r2SCAN+rVV10 run on hexagonal Zn(0001) on top of monoclinic LuNbO4(010) finished: shortest distance across the interface = 2.34 Å, interface dipole barrier = 0.27 eV